Simulation summary

Calculations on Sr2LaO3 in P63/mmc, No. 194 with r2SCAN yield a unit-cell volume (Z = 2) of 207.6 Å³.
Calculations on ZrWC2 in P-6m2 with r2SCAN+rVV10 yield a unit cell volume of 45.34 Å³, a number of formula units Z of 1 and a volume per atom of 11.34 Å³.